DFT results

NiMg₂S₄ (Cmmm, no. 65); DFT (LDA); cell volume (Z = 2): 251.4 Å³
BaVAs2O8 (C2/m); DFT (r2SCAN); cell volume: 345.8 Å³; number of atoms in the cell: 24; volume per atom: 14.41 Å³
In2Ge2O7 (Fd-3m); DFT-PBEsol; cell volume: 931.5 Å³; number of formula units Z: 8
CsCl-type AgMg; DFT (r2SCAN); cell volume: 36.06 Å³; number of atoms in the cell: 2
ScAuSi (P-6m2); DFT (r2SCAN); cell volume (Z = 2): 106.0 Å³
Nb₂CN (R-3m, no. 166); DFT-PBEsol; cell volume (hexagonal axes, 12 atoms): 129.4 Å³
Pd₈Zr (I4/mmm, no. 139); DFT (r2SCAN); cell volume: 277.7 Å³; number of atoms in the cell: 18
α-cristobalite SiO₂; DFT-PBEsol; cell volume (12 atoms): 179.1 Å³; volume per atom: 14.92 Å³